DFT results

1. Ag2Hg2US6 in C2/m: DFT-HSE06 theoretical band gap 1.2 eV
2. KNa2BiCl6 in R3: DFT-HSE06 theoretical minimum direct energy gap 5.13 eV, theoretical band-gap energy (incl. SOC) 4.01 eV, theoretical direct band gap with SOC 4.01 eV
3. Ti5MoZn4 in P4/mmm: DFT-r2SCAN (remark: metallic, and in good metals electrons carry most of the heat) bulk/shear modulus ratio 2.42, longitudinal wave speed c_L 5.51 km s⁻¹, S-wave velocity V_S 2.85 km s⁻¹, average speed of sound 3.19 km s⁻¹, θ_D 380 K, minimum lattice thermal conductivity 1.0 W/m·K
4. K4As2Se5 in P2_1/c: DFT-r2SCAN modulus of rigidity 9 GPa, tensile modulus 23 GPa
5. La2Pd3Al9 in Cmcm: DFT-r2SCAN formation energy from the elements -0.7 eV/atom
6. Mg9Si5 in R32: DFT-r2SCAN E_hull 81 meV/atom, cohesive energy E_c 2.88 eV/atom, theoretical density 2.19 g/cm^3
7. Re2GaC in R3m: DFT-HSE06 formation energy from the elements 0.3 eV/atom
8. La4GaAsSe2 in P2/m: r2SCAN+rVV10 selenium 4p density of states at the Fermi energy per eV per selenium atom 0.044
9. Ba3GeS5 in Pnma: B3LYP formation energy from the elements -1.8 eV/atom
10. Fm-3m SrSe(100) on P3121 Te(10-10): r2SCAN+rVV10 work of separation W_sep 0.38 J m⁻², shortest nearest-neighbor distance across the interface 3.14 Å, dipole-induced potential shift at the interface -0.58 eV
11. Hf4NiPt in I422: DFT-r2SCAN Ni–Pt nearest-neighbor distance 2.64 Å, Hf–Ni nearest-neighbor distance 2.78 Å
12. TiNbIr2 in P4/mmm, (100) surface, ending in half a plane of Ir over TiNb: DFT-r2SCAN work function φ 4.2 eV